First-principles data

When Ga2PbBr6 (R3) (ε_biax = -1.5% in the (0001) plane) is calculated with rVV10, the lowest q = 0 optical phonon frequency ν_opt (minus sign if imaginary) is 29.50 cm^-1.
We ran PET-OMat-S (machine-learned potential) on KMg2Cd2Bi3 (R-3m) and found that its lowest q = 0 optical phonon frequency ν_opt (minus sign if imaginary) is 22.16 cm^-1.
When NbIn2 (P4/mmm) is calculated with PET-MAD-S 1.6 (machine-learned potential), the lowest q = 0 optical phonon frequency ν_opt (minus sign if imaginary) is 74.09 cm^-1.
When Ti3GaC2 (P63/mmc) is calculated with PET-MAD-S 1.6 (machine-learned potential), the lowest q = 0 optical phonon frequency ν_opt (minus sign if imaginary) is 78.73 cm^-1.
When NaBiHf2O6 (R3) (+3% uniaxial strain along [11-20]) is calculated with r²SCAN, the lowest q = 0 optical phonon frequency ν_opt (minus sign if imaginary) is 87.36 cm^-1, the one-third of the trace of the high-frequency dielectric tensor is 4.599 and the static refractive index n(0) averaged over directions is 2.145.
When ScAuZnAl (F-43m) is calculated with PBEsol+SOC, the lowest q = 0 optical phonon frequency ν_opt (minus sign if imaginary) is 105.5 cm^-1.
When SrRh2As2 (I4/mmm) (+3.6% axial strain along [001] at fixed cross-section) is calculated with CHGNet 0.3.0 (machine-learned potential), the lowest q = 0 optical phonon frequency ν_opt (minus sign if imaginary) is 53.19 cm^-1.
When MgZr3N (Pm-3m) is calculated with PBEsol, the lowest q = 0 optical phonon frequency ν_opt (minus sign if imaginary) is 175.1 cm^-1.